Calculations on CaMg2Ag (P4/nmm) with DFT-r2SCAN yield an energy above the convex hull of 54 meV/atom, an atomization energy per atom of 2.25 eV atom⁻¹, a density of states at the Fermi energy of 0.52 per eV per atom, a band-structure Sommerfeld coefficient γ_band of 4.88 mJ/(mol K²) and a ρ_calc of 3.25 g/cc.